Q: What does r²SCAN+rVV10 shifted to the HSE06 gap give for trigonal CsGeAsCl6 (P312)?
A: The long-wavelength limit of the optical refractive index n∞ is 1.95, the ε_inf is 3.80, the refractive index n (λ = 589 nm) is 2.03, the zero-frequency electronic birefringence Δn(0) is 0.026, the refractive-index anisotropy at 589 nm is 0.035 and the Abbe number Vd is 16.

Q: What does r²SCAN shifted to the HSE06 gap give for monoclinic Tl3Mg2SbS6 (C2/m)?
A: The long-wavelength limit of the optical refractive index n∞ is 3.02, the ε_inf is 9.10, the refractive index n (λ = 589 nm) is 3.07, the zero-frequency electronic birefringence Δn(0) is 0.546, the refractive-index anisotropy at 589 nm is 0.107 and the direct absorption edge (α = 1 μm⁻¹) is 0.64 eV.

Task: estimate the r²SCAN shifted to the HSE06 gap result for alpha-caesium perrhenate (I41/amd).
Answer: long-wavelength limit of the optical refractive index n∞ 1.76, ε_inf 3.10, refractive index n (λ = 589 nm) 1.79, zero-frequency electronic birefringence Δn(0) 0.008, refractive-index anisotropy at 589 nm 0.009 and Abbe number Vd 34

Q: What does r²SCAN+U+rVV10 shifted to the HSE06 gap give for Rb3TlV2Cl9 (C2/m)?
A: The long-wavelength limit of the optical refractive index n∞ is 2.49, the ε_inf is 6.22, the refractive index n (λ = 589 nm) is 1.85, the zero-frequency electronic birefringence Δn(0) is 1.658, the refractive-index anisotropy at 589 nm is 0.108 and the direct absorption edge (α = 1 μm⁻¹) is 0.61 eV.

Q: What does r²SCAN+rVV10 shifted to the HSE06 gap give for rhombohedral NbHTe2 (R3m)?
A: The long-wavelength limit of the optical refractive index n∞ is 3.61, the ε_inf is 13.0, the refractive index n (λ = 589 nm) is 4.76, the zero-frequency electronic birefringence Δn(0) is 0.359, the refractive-index anisotropy at 589 nm is 1.044 and the direct absorption edge (α = 1 μm⁻¹) is 2.06 eV.

Task: estimate the r²SCAN+rVV10 shifted to the HSE06 gap result for monoclinic Rb2CoPt2S4 (C2/m).
Answer: long-wavelength limit of the optical refractive index n∞ 2.45, ε_inf 6.01, refractive index n (λ = 589 nm) 2.73, zero-frequency electronic birefringence Δn(0) 0.249, refractive-index anisotropy at 589 nm 0.377 and direct absorption edge (α = 1 μm⁻¹) 2.28 eV

Q: What does r²SCAN+rVV10 shifted to the HSE06 gap give for triclinic NiC8H12S4 (P-1)?
A: The long-wavelength limit of the optical refractive index n∞ is 2.80, the ε_inf is 7.85, the zero-frequency electronic birefringence Δn(0) is 2.039, the refractive-index anisotropy at 589 nm is 2.237, the direct absorption edge (α = 1 μm⁻¹) is 0.64 eV and the computed absorption onset relative to the band gap is 0.00 eV.

Q: What does r²SCAN shifted to the HSE06 gap give for orthorhombic CdBeO2 (Pna21)?
A: The long-wavelength limit of the optical refractive index n∞ is 1.97, the ε_inf is 3.87, the refractive index n (λ = 589 nm) is 2.03, the zero-frequency electronic birefringence Δn(0) is 0.051, the refractive-index anisotropy at 589 nm is 0.062 and the Abbe number Vd is 18.

Task: estimate the r²SCAN+rVV10 shifted to the HSE06 gap result for triclinic C40H28CuN2O6 (P-1).
Answer: long-wavelength limit of the optical refractive index n∞ 1.93, ε_inf 3.74, refractive index n (λ = 589 nm) 2.12, zero-frequency electronic birefringence Δn(0) 0.571, refractive-index anisotropy at 589 nm 0.892 and direct absorption edge (α = 1 μm⁻¹) 2.48 eV

Q: What does r²SCAN shifted to the HSE06 gap give for Ra3TcO6 (C2/m)?
A: The long-wavelength limit of the optical refractive index n∞ is 2.36, the ε_inf is 5.56, the refractive index n (λ = 589 nm) is 2.26, the zero-frequency electronic birefringence Δn(0) is 0.213, the refractive-index anisotropy at 589 nm is 0.302 and the direct absorption edge (α = 1 μm⁻¹) is 1.34 eV.

Task: estimate the r²SCAN+rVV10 shifted to the HSE06 gap result for orthorhombic CaGaSb (Pnma).
Answer: long-wavelength limit of the optical refractive index n∞ 4.07, ε_inf 16.5, refractive index n (λ = 589 nm) 4.71, zero-frequency electronic birefringence Δn(0) 0.432, refractive-index anisotropy at 589 nm 0.951 and direct absorption edge (α = 1 μm⁻¹) 0.82 eV

Task: estimate the r²SCAN shifted to the HSE06 gap+SOC result for monoclinic Tl3BSe3 (P21/m).
Answer: long-wavelength limit of the optical refractive index n∞ 3.09, ε_inf 9.53, refractive index n (λ = 589 nm) 3.90, zero-frequency electronic birefringence Δn(0) 0.358, refractive-index anisotropy at 589 nm 0.791 and direct absorption edge (α = 1 μm⁻¹) 1.58 eV

Task: estimate the r²SCAN shifted to the HSE06 gap result for monoclinic Ba3RuO6 (P21/c).
Answer: long-wavelength limit of the optical refractive index n∞ 2.81, ε_inf 7.89, refractive index n (λ = 589 nm) 2.56, zero-frequency electronic birefringence Δn(0) 0.699, refractive-index anisotropy at 589 nm 1.607 and direct absorption edge (α = 1 μm⁻¹) 1.36 eV

Task: estimate the r²SCAN shifted to the HSE06 gap result for trigonal Th2N2Se (P-3m1).
Answer: long-wavelength limit of the optical refractive index n∞ 2.64, ε_inf 6.98, refractive index n (λ = 589 nm) 2.79, zero-frequency electronic birefringence Δn(0) 0.030, refractive-index anisotropy at 589 nm 0.038 and direct absorption edge (α = 1 μm⁻¹) 3.11 eV

Q: What does r²SCAN+rVV10 shifted to the HSE06 gap give for orthorhombic BaSnS2 (Pnma)?
A: The long-wavelength limit of the optical refractive index n∞ is 2.53, the ε_inf is 6.38, the refractive index n (λ = 589 nm) is 2.92, the zero-frequency electronic birefringence Δn(0) is 0.060, the refractive-index anisotropy at 589 nm is 0.105 and the direct absorption edge (α = 1 μm⁻¹) is 2.04 eV.

Task: estimate the r²SCAN+rVV10 shifted to the HSE06 gap result for monoclinic In2ThBr6 (C2/c).
Answer: long-wavelength limit of the optical refractive index n∞ 2.22, ε_inf 4.93, refractive index n (λ = 589 nm) 2.33, zero-frequency electronic birefringence Δn(0) 0.048, refractive-index anisotropy at 589 nm 0.057 and Abbe number Vd 14

Q: What does r²SCAN+rVV10 shifted to the HSE06 gap give for cubic K3BiTe3 (P213)?
A: The long-wavelength limit of the optical refractive index n∞ is 2.45, the ε_inf is 6.00, the refractive index n (λ = 589 nm) is 3.06, the direct absorption edge (α = 1 μm⁻¹) is 2.19 eV, the computed absorption onset relative to the band gap is 0.04 eV and the direct absorption edge (α = 10 μm⁻¹) is 2.30 eV.

Q: What does r²SCAN shifted to the HSE06 gap give for orthorhombic Ba2CaWN4 (Pmmn)?
A: The long-wavelength limit of the optical refractive index n∞ is 2.31, the ε_inf is 5.33, the refractive index n (λ = 589 nm) is 2.43, the zero-frequency electronic birefringence Δn(0) is 0.029, the refractive-index anisotropy at 589 nm is 0.034 and the direct absorption edge (α = 1 μm⁻¹) is 3.22 eV.

Q: What does r²SCAN shifted to the HSE06 gap give for rhombohedral ordered Na0.5Li0.5HgF3 (R-3)?
A: The long-wavelength limit of the optical refractive index n∞ is 1.65, the ε_inf is 2.73, the refractive index n (λ = 589 nm) is 1.68, the zero-frequency electronic birefringence Δn(0) is 0.061, the refractive-index anisotropy at 589 nm is 0.067 and the Abbe number Vd is 33.

Q: What does r²SCAN shifted to the HSE06 gap give for monoclinic Na2Al2SnS6 (C2/m)?
A: The long-wavelength limit of the optical refractive index n∞ is 2.29, the ε_inf is 5.26, the refractive index n (λ = 589 nm) is 2.40, the zero-frequency electronic birefringence Δn(0) is 0.161, the refractive-index anisotropy at 589 nm is 0.201 and the Abbe number Vd is 16.

Task: estimate the r²SCAN shifted to the HSE06 gap result for Y2MgPdO6 (P21/c).
Answer: long-wavelength limit of the optical refractive index n∞ 2.22, ε_inf 4.95, refractive index n (λ = 589 nm) 2.32, zero-frequency electronic birefringence Δn(0) 0.042, refractive-index anisotropy at 589 nm 0.046 and Abbe number Vd 17

Q: What does r²SCAN+U shifted to the HSE06 gap give for monoclinic Ba2NiPoO6 (C2/m)?
A: The long-wavelength limit of the optical refractive index n∞ is 2.16, the ε_inf is 4.65, the refractive index n (λ = 589 nm) is 2.32, the zero-frequency electronic birefringence Δn(0) is 0.046, the refractive-index anisotropy at 589 nm is 0.032 and the direct absorption edge (α = 1 μm⁻¹) is 2.43 eV.

Q: What does r²SCAN shifted to the HSE06 gap give for monoclinic Na2Re3S6 (C2/c)?
A: The long-wavelength limit of the optical refractive index n∞ is 2.85, the ε_inf is 8.13, the refractive index n (λ = 589 nm) is 3.16, the zero-frequency electronic birefringence Δn(0) is 0.063, the refractive-index anisotropy at 589 nm is 0.076 and the direct absorption edge (α = 1 μm⁻¹) is 2.49 eV.

Q: What does r²SCAN shifted to the HSE06 gap give for monoclinic LiNpClF4 (C2/m)?
A: The long-wavelength limit of the optical refractive index n∞ is 1.60, the ε_inf is 2.56, the refractive index n (λ = 589 nm) is 1.62, the zero-frequency electronic birefringence Δn(0) is 0.122, the refractive-index anisotropy at 589 nm is 0.137 and the Abbe number Vd is 40.

Task: estimate the r²SCAN shifted to the HSE06 gap result for triclinic KAg2HfF8 (P-1).
Answer: long-wavelength limit of the optical refractive index n∞ 1.89, ε_inf 3.58, refractive index n (λ = 589 nm) 1.37, zero-frequency electronic birefringence Δn(0) 0.868, refractive-index anisotropy at 589 nm 0.784 and direct absorption edge (α = 1 μm⁻¹) 1.25 eV

Q: What does r²SCAN+rVV10 shifted to the HSE06 gap give for triclinic C13H8BrN3O (P-1)?
A: The long-wavelength limit of the optical refractive index n∞ is 1.91, the ε_inf is 3.65, the refractive index n (λ = 589 nm) is 2.00, the zero-frequency electronic birefringence Δn(0) is 0.693, the refractive-index anisotropy at 589 nm is 0.846 and the direct absorption edge (α = 1 μm⁻¹) is 3.39 eV.

Q: What does r²SCAN shifted to the HSE06 gap give for tetragonal AcBi2O4Br (P4/mmm)?
A: The long-wavelength limit of the optical refractive index n∞ is 2.27, the ε_inf is 5.13, the refractive index n (λ = 589 nm) is 2.37, the zero-frequency electronic birefringence Δn(0) is 0.169, the refractive-index anisotropy at 589 nm is 0.201 and the direct absorption edge (α = 1 μm⁻¹) is 3.14 eV.

Task: estimate the r²SCAN+rVV10 shifted to the HSE06 gap result for rhombohedral RbNa2Ag3Sb2 (R-3m).
Answer: long-wavelength limit of the optical refractive index n∞ 3.37, ε_inf 11.4, refractive index n (λ = 589 nm) 4.62, zero-frequency electronic birefringence Δn(0) 0.007, refractive-index anisotropy at 589 nm 1.037 and direct absorption edge (α = 1 μm⁻¹) 1.01 eV

Task: estimate the r²SCAN+rVV10 shifted to the HSE06 gap result for monoclinic Zn2(O2)F4 (C2/m).
Answer: long-wavelength limit of the optical refractive index n∞ 1.48, ε_inf 2.18, refractive index n (λ = 589 nm) 1.49, zero-frequency electronic birefringence Δn(0) 0.070, refractive-index anisotropy at 589 nm 0.072 and Abbe number Vd 66

Task: estimate the r²SCAN shifted to the HSE06 gap result for NaCuMgSe2 (P2/c).
Answer: long-wavelength limit of the optical refractive index n∞ 2.21, ε_inf 4.89, refractive index n (λ = 589 nm) 2.33, zero-frequency electronic birefringence Δn(0) 0.045, refractive-index anisotropy at 589 nm 0.052 and Abbe number Vd 13

Q: What does r²SCAN shifted to the HSE06 gap give for tetragonal BaMg2N2 (I4/mmm)?
A: The long-wavelength limit of the optical refractive index n∞ is 2.31, the ε_inf is 5.34, the refractive index n (λ = 589 nm) is 2.45, the zero-frequency electronic birefringence Δn(0) is 0.112, the refractive-index anisotropy at 589 nm is 0.144 and the direct absorption edge (α = 1 μm⁻¹) is 2.84 eV.

Q: What does r²SCAN shifted to the HSE06 gap give for monoclinic ZnSnSi2O6 (C2/c)?
A: The long-wavelength limit of the optical refractive index n∞ is 1.82, the ε_inf is 3.33, the refractive index n (λ = 589 nm) is 1.87, the zero-frequency electronic birefringence Δn(0) is 0.093, the refractive-index anisotropy at 589 nm is 0.109 and the Abbe number Vd is 25.